Simulation summary

Within r²SCAN shifted to the HSE06 gap + spin-orbit coupling, Bi2CaS4 (space group Pnma) is found to have a long-wavelength limit of the optical refractive index n∞ of 3.17, a high-frequency dielectric constant of 10.1, an index of refraction at 589 nm of 3.75, an optical birefringence (λ → ∞) of 0.051, a refractive-index anisotropy at 589 nm of 0.198 and a direct absorption edge (α = 1 μm⁻¹) of 1.69 eV.

Within r²SCAN+rVV10, Na3CeSn2Se6 (space group C2/m) is found to have a volume of 25.7 Å^3/atom.

Within r²SCAN+rVV10 and r²SCAN, As2Se2S (space group C2/m) is found to have an average LO phonon energy of 23 meV.

Within r²SCAN+rVV10, the Mg-ended KMgF3(001)/Sc(0001) interface (remark: this method failed a lab check: a work of adhesion's change between two substrates) is found to have a work of separation (WoS) of 0.89 J m⁻², a work of adhesion (lesser of the work of separation and twice the metal surface energy) of 0.89 J m⁻² and a wetting angle of 114 °.

Within r²SCAN+rVV10, IrLaSr2 (space group Amm2) is found to have an ε″ (interband, 0.5 eV) of 67, an ε″ (interband, 0.75 eV) of 45, an ε″ (interband, 1 eV) of 25, an ε″ (interband, 1.25 eV) of 19, an ε″ (interband, 1.5 eV) of 16 and an ε″ (interband, 2 eV) of 15.

Within r²SCAN+rVV10, ZnRuN5H13O2Cl4 (space group Cmc21) is found to have a calculated Eg (direct) of 3.05 eV.

Within r²SCAN+rVV10, LaKGeS4 (space group P21) is found to have a specific isochoric heat capacity cv at T = 298 K of 0.422 J/g·K.

Within PET-OMat-S (machine-learned potential), NiCo8Ru2 (space group C2/m) is found to have a volume of 11.4 Å^3/atom.

Pr2SrSe4 (space group I-42d) was studied in r²SCAN+rVV10 (remark: 4f levels left out), where its energy above hull (E_hull) equals 0.0 meV/atom and its ρ equals 6.15 g/cc.

Within r²SCAN, Mn4Zr3Si4 (space group Immm) is found to have an elastic constant C44 of 96.2 GPa, an elastic constant C55 of 101 GPa and an elastic constant C66 of 122 GPa.

Within r²SCAN+rVV10, C26H16CuN4O4 (space group P-1) is found to have an energy above hull (E_hull) of 253 meV/atom, a cohesive energy of the solid of 5.43 eV/atom and a ρ of 1.62 g/cc.

Within r²SCAN, Al3Ga5 (space group C2/m) is found to have a hyperbolic spectral bandwidth Δ(ħω) of 0.00 eV and a mean interband ε″ (800–2500 nm) of 84.

Within HSE, KH2F8As (space group C2/m) is found to have a calculated bandgap of 8.30 eV.

Pd2PtNi9 (space group P4/mmm) was studied in GGA-PBEsol, where its volume equals 11.6 Å^3/atom.

Within r²SCAN, ZrO2 (space group P42/nmc) is found to have a lowest ω_opt(Γ) (< 0 if imaginary) of 103.4 cm^-1, an isotropic average of the lattice thermal conductivity tensor at 300 K of 5.395 W/(m K), a 300 K lattice thermal conductivity (LTC) transverse to the c axis of 6.007 W/(m K), a κL,c(300 K) of 4.170 W/(m K) and a direction-averaged lattice contribution to the thermal conductivity at 300 K with every element isotopically pure of 5.413 W/(m K). Experimentally, it has a thermal conductivity of 2.5 W/(m K) (tetragonal, ceramic, 293 K, Y2O3-stabilised (Y-TZP)), a thermal conductivity of 3 W/(m K) (tetragonal, ceramic, yttria-stabilised (Y-TZP)) and a thermal conductivity of 2.3 W/(m K) (TZP ceramic).

GaYCO (space group R-3m) was studied in MACE-MPA-0 (machine-learned potential), where its bulk modulus equals 133 GPa.